Simulation summary

| Compound | Symmetry | Theory | Fermi-level density of states [per eV per atom] |
|---|---|---|---|
| GaBi (gallium bismuthide) | P21/m | r2SCAN+rVV10 | 0.42 |